Simulation summary

Task: estimate the r2SCAN meta-GGA result for KVO(SO4)2 in P212121.
Answer: field gradient Vzz (K) 0.98 ×10²¹ V/m², field gradient's asymmetry (K) 0.73, quadrupole coupling size (K) 1.42 MHz, highest NQR line (K) 0.772 MHz, field gradient Vzz (V) 3.09 ×10²¹ V/m² and field gradient's asymmetry (V) 0.95

Task: estimate the r2SCAN meta-GGA result for Sr3Au4In4 in Immm.
Answer: field gradient Vzz (In) 5.90 ×10²¹ V/m², field gradient's asymmetry (In) 0.80, quadrupole coupling size (In) 110 MHz and highest NQR line (In) 17.4 MHz

Task: estimate the r2SCAN meta-GGA result for kotoite (magnesium orthoborate).
Answer: field gradient Vzz (B) 2.92 ×10²¹ V/m², field gradient's asymmetry (B) 0.03, quadrupole coupling size (B) 2.87 MHz and highest NQR line (B) 1.43 MHz

Q: What does r2SCAN meta-GGA give for Y3SnN in Pm-3m?
A: The field gradient Vzz (Y) is -17.2 ×10²¹ V/m², the field gradient's asymmetry (Y) is 0.00, the field gradient Vzz (Sn) is 0.00 ×10²¹ V/m² and the field gradient Vzz (N) is 0.00 ×10²¹ V/m².

Q: What does r2SCAN meta-GGA give for RhPdGa2 in P4/mmm?
A: The field gradient Vzz (Rh) is 3.10 ×10²¹ V/m², the field gradient's asymmetry (Rh) is 0.00, the field gradient Vzz (Pd) is 3.34 ×10²¹ V/m², the field gradient's asymmetry (Pd) is 0.00, the quadrupole coupling size (Pd) is 53.2 MHz and the highest NQR line (Pd) is 16.0 MHz.

Task: estimate the r2SCAN meta-GGA result for MnRh4Zn2Ge in P4/mmm.
Answer: field gradient Vzz (Mn) -0.23 ×10²¹ V/m², field gradient's asymmetry (Mn) 0.03, quadrupole coupling size (Mn) 1.87 MHz, highest NQR line (Mn) 0.560 MHz, field gradient Vzz (Rh) 2.23 ×10²¹ V/m² and field gradient's asymmetry (Rh) 0.61

Q: What does r2SCAN meta-GGA give for HoNiP in P63/mmc?
A: The field gradient Vzz (Ni) is 5.31 ×10²¹ V/m², the field gradient's asymmetry (Ni) is 0.00, the quadrupole coupling size (Ni) is 20.8 MHz, the highest NQR line (Ni) is 10.4 MHz, the field gradient Vzz (P) is -0.34 ×10²¹ V/m² and the field gradient's asymmetry (P) is 0.00.

Task: estimate the r2SCAN+U result for Ca2Fe7O11 in C2/m.
Answer: field gradient Vzz (Ca) 2.73 ×10²¹ V/m², field gradient's asymmetry (Ca) 0.36, quadrupole coupling size (Ca) 2.69 MHz and highest NQR line (Ca) 0.569 MHz

Q: What does r2SCAN+U give for ZnFe2F6 in P42/mnm?
A: The field gradient Vzz (Zn) is 3.32 ×10²¹ V/m², the field gradient's asymmetry (Zn) is 0.91, the quadrupole coupling size (Zn) is 9.78 MHz, the highest NQR line (Zn) is 2.62 MHz, the field gradient Vzz (Fe) is 17.3 ×10²¹ V/m² and the field gradient's asymmetry (Fe) is 0.25.

Task: estimate the r2SCAN meta-GGA result for Sr2Pd12Sb7 in P-3.
Answer: field gradient Vzz (Sr) -0.57 ×10²¹ V/m², field gradient's asymmetry (Sr) 0.00, quadrupole coupling size (Sr) 4.21 MHz and highest NQR line (Sr) 0.702 MHz

Q: What does r2SCAN meta-GGA give for BaPt2Si2 in C2/c?
A: The field gradient Vzz (Ba) is -2.95 ×10²¹ V/m², the field gradient's asymmetry (Ba) is 0.38, the quadrupole coupling size (Ba) is 16.8 MHz, the highest NQR line (Ba) is 8.61 MHz, the field gradient Vzz (Si) is -3.66 ×10²¹ V/m² and the field gradient's asymmetry (Si) is 0.72.

Task: estimate the r2SCAN meta-GGA result for YRhGe2 in R-3m.
Answer: field gradient Vzz (Y) 1.94 ×10²¹ V/m², field gradient's asymmetry (Y) 0.00, field gradient Vzz (Rh) 3.87 ×10²¹ V/m², field gradient's asymmetry (Rh) 0.00, field gradient Vzz (Ge) 5.27 ×10²¹ V/m² and field gradient's asymmetry (Ge) 0.00

Task: estimate the r2SCAN meta-GGA result for Ca4SiBi in C2/c.
Answer: field gradient Vzz (Si) 4.84 ×10²¹ V/m², field gradient's asymmetry (Si) 0.19, field gradient Vzz (Bi) 20.0 ×10²¹ V/m², field gradient's asymmetry (Bi) 0.42, quadrupole coupling size (Bi) 204 MHz and highest NQR line (Bi) 33.5 MHz

Q: What does r2SCAN meta-GGA give for MnNi4Pd in F-43m?
A: The field gradient Vzz (Mn) is 0.00 ×10²¹ V/m², the field gradient Vzz (Ni) is 1.88 ×10²¹ V/m², the field gradient's asymmetry (Ni) is 0.00, the quadrupole coupling size (Ni) is 7.35 MHz, the highest NQR line (Ni) is 3.67 MHz and the field gradient Vzz (Pd) is 0.00 ×10²¹ V/m².

Task: estimate the r2SCAN meta-GGA result for MnCoSi2 in P4/mmm.
Answer: field gradient Vzz (Mn) -0.49 ×10²¹ V/m², field gradient's asymmetry (Mn) 0.00, quadrupole coupling size (Mn) 3.94 MHz, highest NQR line (Mn) 1.18 MHz, field gradient Vzz (Co) 2.18 ×10²¹ V/m² and field gradient's asymmetry (Co) 0.00

Task: estimate the r2SCAN meta-GGA result for Ca2IrC2 in P-3m1.
Answer: field gradient Vzz (Ca) 3.40 ×10²¹ V/m², field gradient's asymmetry (Ca) 0.00, quadrupole coupling size (Ca) 3.35 MHz, highest NQR line (Ca) 0.719 MHz and field gradient's asymmetry (C) 0.00

Task: estimate the r2SCAN+rVV10 result for CdZrCl6 in P-31m.
Answer: field gradient Vzz (Cl) -7.70 ×10²¹ V/m², field gradient's asymmetry (Cl) 0.24, quadrupole coupling size (Cl) 15.2 MHz and highest NQR line (Cl) 7.68 MHz

Q: What does r2SCAN meta-GGA give for Pd4AuSe in C2/c?
A: The field gradient Vzz (Se) is -3.59 ×10²¹ V/m² and the field gradient's asymmetry (Se) is 0.69.

Q: What does r2SCAN meta-GGA give for La4Rh2Zn5 in P2/m?
A: The field gradient Vzz (Rh) is 13.6 ×10²¹ V/m² and the field gradient's asymmetry (Rh) is 0.93.

Task: estimate the r2SCAN meta-GGA result for Nb2CP MAX phase.
Answer: field gradient Vzz (P) -1.50 ×10²¹ V/m² and field gradient's asymmetry (P) 0.00

Task: estimate the r2SCAN+rVV10 result for Rb2KCaCl5 in Immm.
Answer: field gradient Vzz (Rb) -3.58 ×10²¹ V/m², field gradient's asymmetry (Rb) 0.12, quadrupole coupling size (Rb) 11.6 MHz, highest NQR line (Rb) 5.80 MHz, field gradient Vzz (K) -0.70 ×10²¹ V/m² and field gradient's asymmetry (K) 0.96

Task: estimate the r2SCAN meta-GGA result for BaCo2GeP in I4mm.
Answer: field gradient Vzz (Ba) -11.9 ×10²¹ V/m², field gradient's asymmetry (Ba) 0.00, quadrupole coupling size (Ba) 68.1 MHz, highest NQR line (Ba) 34.1 MHz, field gradient Vzz (Co) -1.49 ×10²¹ V/m² and field gradient's asymmetry (Co) 0.50

Task: estimate the r2SCAN meta-GGA result for AgTi4Se8 in F-43m.
Answer: field gradient Vzz (Ag) 0.24 ×10²¹ V/m², field gradient's asymmetry (Ag) 0.00, field gradient Vzz (Ti) 1.50 ×10²¹ V/m², field gradient's asymmetry (Ti) 0.43, quadrupole coupling size (Ti) 8.96 MHz and highest NQR line (Ti) 1.88 MHz

Task: estimate the r2SCAN meta-GGA result for FrAm(SO4)2 in P-1.
Answer: field gradient Vzz (Fr) 13.4 ×10²¹ V/m², field gradient's asymmetry (Fr) 0.29, field gradient Vzz (S) -2.79 ×10²¹ V/m², field gradient's asymmetry (S) 0.04, quadrupole coupling size (S) 4.68 MHz and highest NQR line (S) 2.34 MHz